According to r2SCAN, cubic MoNi2Cu in Fm-3m has a conventional cell volume (Z = 4) of 191.7 Å³.

According to LDA, tetragonal RuAl2 in I4/mmm has a conventional cell volume (6 atoms) of 80.48 Å³.